hybrid DFT (HSE06) run on Ca₂TiGeO₆ (P2₁/c) finished: cell volume (20 atoms) = 213.6 Å³
r²SCAN+rVV10 run on GeI4 (I-43m) finished: cell volume (10 atoms) = 493.3 Å³, volume per atom = 49.33 Å³
DFT-PBE run on CrFeB (Fmmm) finished: cell volume = 216.4 Å³, number of formula units Z = 8
DFT (LDA) run on Zr6AlC (R-3) finished: cell volume (hexagonal axes, 24 atoms) = 461.9 Å³